Q: What does DFT (PBE) give for the strontium zirconium ruthenium oxide Sr2ZrRuO6 (C2/m, monoclinic)?
A: The cell volume is 265.8 Å³ and the number of formula units Z is 2.

Q: What does SevenNet-0 (machine-learned potential) give for tetragonal WSi2 (I4/mmm)?
A: The unit cell volume (6 atoms) is 82.21 Å³ and the volume per atom is 13.70 Å³.

Q: What does DFT (PBEsol) give for the Sc-Mn-Co compound ScMnCo (Imma, orthorhombic) (remark: not the ground state)?
A: The unit cell volume (12 atoms) is 158.3 Å³ and the volume per atom is 13.19 Å³.

Q: What does SevenNet-l3i5 (machine-learned potential) give for the niobium aluminum nitride Nb4AlN3 (P63/mmc, hexagonal)?
A: The unit-cell volume (16 atoms) is 204.0 Å³.

Q: What does r2SCAN+rVV10 give for As2O3Te2Cl8 (I41/amd, tetragonal)?
A: The cell volume V (120 atoms) is 3149 Å³.

Task: estimate the r2SCAN meta-GGA result for the scandium vanadium carbide Sc6V13C18 (R-3, rhombohedral).
Answer: unit cell volume (hexagonal axes, Z = 3) 1113 Å³

Q: What does HSEsol give for CsK2I2Br (Cmmm, orthorhombic)?
A: The unit cell volume (Z = 4) is 1107 Å³ and the volume per atom is 46.12 Å³.

Q: What does DFT (PBEsol) give for the Sr-Co-Ni compound SrCoNi4 (P-6m2, hexagonal)?
A: The unit cell volume is 83.40 Å³ and the number of formula units Z is 1.

Q: What does r2SCAN meta-GGA give for Pb5GeSn4 (R3m)?
A: The conventional cell volume (hexagonal axes, 30 atoms) is 1121 Å³.

Q: What does AM05 give for the tungsten tantalum nitride W5TaN6 (P3m1, trigonal)?
A: The unit cell volume (Z = 1) is 140.3 Å³.

Q: What does DFT (PBEsol) give for Zr3CuZn2 (P4/mmm)?
A: The volume of the conventional unit cell (6 atoms) is 104.9 Å³.

Task: estimate the EAM (force field) result for the Co-Au-Cu compound CoAu4Cu3 (P3m1, trigonal).
Answer: unit-cell volume (8 atoms) 116.6 Å³ and volume per atom 14.58 Å³

Task: estimate the DFT-LDA result for the tin germanide Sn2Ge3 (Imma, orthorhombic).
Answer: volume of the conventional unit cell 523.6 Å³ and number of formula units Z 4

Task: estimate the DFT (PBEsol) result for Ge3N2P2 (P21/m, monoclinic).
Answer: unit-cell volume (Z = 2) 234.0 Å³

Task: estimate the r2SCAN+D3(BJ) result for Sc4SSe3Te2 (R3m, rhombohedral).
Answer: unit cell volume (hexagonal axes) 763.2 Å³ and number of formula units Z 3

Q: What does r2SCAN+D4 give for Lu2S3O (Cm, monoclinic)?
A: The volume of the conventional unit cell is 235.2 Å³ and the number of formula units Z is 2.